First-principles data

C6H4Cl4GaNSTe (space group P-1)
functional: r²SCAN+rVV10
tellurium 5p occupation number per atom: 2.9
VBM-referenced center of mass of the occupied Te 5p partial DOS: -3.12 eV
sulfur 3p occupation number per atom: 3.9
VBM-referenced center of mass of the occupied S 3p partial DOS: -3.18 eV
chlorine 3p occupation number per atom: 5.4
VBM-referenced center of mass of the occupied Cl 3p partial DOS: -2.15 eV

GeSi6C7 (space group R3m)
functional: DFT (PBEsol)
lowest zone-center optical phonon frequency (negative if imaginary): 104.4 1/cm
mean electronic dielectric constant ε∞: 7.285
orientation-averaged phonon thermal conductivity at room temperature: 215.8 W/(m·K)
κ_lat ⊥ c at room temperature: 270.8 W/(m·K)
c-axis lattice thermal conductivity at room temperature: 105.8 W/(m·K)
mean phonon thermal conductivity κph at room temperature, excluding phonon-isotope scattering: 271.7 W/(m·K)

amorphous Si27Ag15S58
functional: r2SCAN meta-GGA
remark: a learned potential made the glass
static dielectric constant ε0: 8.45

Ti3Pt4 (space group I4/mmm), +1.6% uniaxial strain along [100], other dimensions held
functional: r2SCAN meta-GGA
theoretical bandgap: 0.00 eV

MgGa2Sn (space group P4/mmm)
functional: r2SCAN meta-GGA
volume per atom: 20.6 Å^3/atom

Cs3Tl2Br7 (space group I4/mmm)
functional: r²SCAN+rVV10
electronic density of states N(EF) with SO coupling: 0.18 per eV per atom

YZrLi2 (space group Fm-3m)
functional: rev-vdW-DF2
formation enthalpy: 0.33 eV per atom

C9H5ClCrO3 (space group P212121)
functional: r²SCAN+rVV10
magnitude of the Cl quadrupole coupling constant: 72.7 MHz
position of the highest-frequency peak in the chlorine NQR spectrum: 36.5 MHz

K2CoV2O7 (space group P-421m)
functional: r²SCAN+U
average vibrational frequency of the potassium atoms: 119 1/cm
average vibrational frequency of the cobalt atoms: 204 1/cm
average vibrational frequency of the vanadium atoms: 411 1/cm
average vibrational frequency of the oxygen atoms: 423 1/cm

ZrNI on WSe2
functional: HSE06 with r²SCAN's spin-orbit shift
theoretical energy gap of WSe2: 1.72 eV
theoretical energy gap of ZrNI: 1.17 eV

Rb3YBi2S6 (space group C2/m)
functional: r²SCAN+rVV10
closest Y–S contact distance: 2.77 Å
closest Bi–S contact distance: 2.84 Å
closest Rb–S contact distance: 3.28 Å

Sc5MgZn3 (space group P63/mcm)
functional: r2SCAN meta-GGA
volume per atom: 20.1 Å^3/atom

LaPdCuSn2 (space group P21/m), (010) surface, 6.7 Å film
functional: r²SCAN+SOC
remark: doubtful: it includes the strain energy of another functional's geometry
E_surf: 1.11 J/m²

PdAuTe4 (space group P2/m)
functional: r²SCAN+rVV10
DOS(EF): 0.49 per eV per atom

Y2CoZnC (space group P4/mmm)
functional: r2SCAN meta-GGA
formation enthalpy: -0.38 eV per atom

ferroelectric orthorhombic HfO2, arsenic at the hafnium position
functional: DD-RSH-CAM
(1+/1-) CTL above the VBM: 3.24 eV
(1+/1-) CTL below the CBM: 3.95 eV

Ag3BiS3 (space group R3c)
functional: HSE06 + SOC
thermoelectric power of the undoped crystal at 900 K: 232 μV K⁻¹

K2Li3Br5 (space group C2/m), (010) surface, 6.3 Å film
functional: DFT (PBEsol)
E_surf: 0.24 J/m²

CaBiO(CO3)F (space group Pcca), p-type conduction
functional: r²SCAN + SOC
remark: The holes are so heavy that they may hop rather than move in bands, which the calculation assumes
peak relaxation-time-normalized power factor at room temperature: 10 ×10¹⁰ W/(m K² s)
peak relaxation-time-normalized power factor at 600 K: 8.3 ×10¹⁰ W/(m K² s)
peak relaxation-time-normalized power factor at 900 K: 6.2 ×10¹⁰ W/(m K² s)

Ca2Ni4GaSi3 (space group P-4m2)
functional: r2SCAN meta-GGA
volume-normalized absorption cross section of a small nanosphere in water (400–700 nm): 28 μm²/μm³
volume-normalized absorption cross section of a small nanosphere in water (700–1350 nm): 5.4 μm²/μm³

CsRbH2I4 (space group I422)
functional: r2SCAN meta-GGA
density: 3.707 g/cm3
average nearest-neighbor distance: 2.412 Å
unit-cell parameter a: 8.305 Å
lattice constant c: 9.456 Å
average distance from the I site to the atoms in its nearest-neighbour shell: 1.914 Å

RaEuFe2O5 (space group I4/mmm)
functional: HSE06 hybrid DFT
largest unsigned sphere-projected magnetic moment among europium sites: 6.30 Bohr magnetons
largest unsigned sphere-projected magnetic moment among iron sites: 3.79 Bohr magnetons

Tl2CeP2S7 (space group P21/c), (001) surface, ending in TlS over P, from the bulk band edges
functional: r²SCAN+rVV10
CBM depth below vacuum: 3.95 eV

MnC12N4H8Se2Cl2 (space group P-1)
functional: r²SCAN+rVV10
formation energy relative to the convex hull: 302 meV atom⁻¹
cohesive energy (E_coh): 4.96 eV per atom
density: 2.34 g/cm3

Be6Al6C3Se5S4 (space group P1)
functional: r2SCAN meta-GGA
volume per atom: 16.0 Å^3/atom

In3GaF6 (space group Fmmm)
functional: r²SCAN + SOC
remark: The undoped crystal's own electrons and holes change the coefficient by 10 μV/K or more up to 10¹⁸ per cm³ at 900 K, and the second set's often at heavier doping and lower temperature too. Those values hang on the gap, and on giving electrons and holes the same relaxation time. r2SCAN usually makes a gap too narrow. HSE06 gives these bands a gap of 1.83 eV
thermoelectric power of the undoped crystal at 900 K with density-of-states scattering: -422 μV K⁻¹

LiMg2InTe4 (space group I-42m)
functional: PBEsol, with HSE06's band energies
n-type weighted mobility μn(md*/m0)^(3/2): 33 cm² V⁻¹ s⁻¹
c-axis electron mobility (tetragonal, trigonal or hexagonal): 89 cm² V⁻¹ s⁻¹

CsCd4As3 (space group P4/mmm)
functional: Slack's formula on r²SCAN's elastic constants
κ_lat at room temperature from Slack's equation: 1.74 W/(m·K)

CaMgPb2P4 (space group I-42m)
functional: r2SCAN meta-GGA
volume per atom: 28.6 Å^3/atom

Sr3Ga3Ge2NbO14 (space group P321)
functional: r2SCAN meta-GGA
one-dimensional r.m.s. amplitude of vibration of strontium atoms at 298 K: 0.088 Å
one-dimensional r.m.s. amplitude of vibration of gallium atoms at 298 K: 0.076 Å
one-dimensional r.m.s. amplitude of vibration of germanium atoms at 298 K: 0.074 Å
one-dimensional r.m.s. amplitude of vibration of niobium atoms at 298 K: 0.072 Å
one-dimensional r.m.s. amplitude of vibration of oxygen atoms at 298 K: 0.098 Å

glassy Te0.4As0.37Se0.23
functional: r²SCAN+rVV10
remark: a learned potential made the glass; this method failed its lab check; its conductivities tend to be low
Allen–Feldman thermal conductivity κAF at T = 100 K: 0.124 W/(m·K)
Allen–Feldman thermal conductivity κAF at T = 150 K: 0.129 W/(m·K)
Allen–Feldman thermal conductivity κAF at T = 200 K: 0.131 W/(m·K)
Allen–Feldman thermal conductivity κAF at T = 250 K: 0.131 W/(m·K)
Allen–Feldman thermal conductivity κAF at T = 400 K: 0.133 W/(m·K)
Allen–Feldman thermal conductivity κAF at T = 500 K: 0.133 W/(m·K)

Sr3Ca3As4P2 (space group P-62m)
functional: r²SCAN + SOC
remark: The undoped crystal's own electrons and holes change the coefficient by 10 μV/K or more up to 10¹⁹ per cm³ at 600 K and up to 10²⁰ at 900 K, and the second set's often at heavier doping and lower temperature too. Those values, of which some even have their sign reversed, hang on the gap, and on giving electrons and holes the same relaxation time. r2SCAN usually makes a gap too narrow. HSE06 gives these bands a gap of 0.65 eV
thermoelectric power of the undoped crystal at room temperature with density-of-states scattering: -252 μV K⁻¹
thermoelectric power of the undoped crystal at 600 K with density-of-states scattering: -151 μV K⁻¹
thermoelectric power of the undoped crystal at 900 K with density-of-states scattering: -117 μV K⁻¹